DFT results

Cd2AsBr (P3m1) / PET-OMat-S+D3(BJ) (machine-learned potential) / unit cell volume: 124.2 Å³ / number of atoms in the cell: 4
CsZnInBr4Cl2 (C2, #5) / DFT-PBEsol / unit cell volume (18 atoms): 617.2 Å³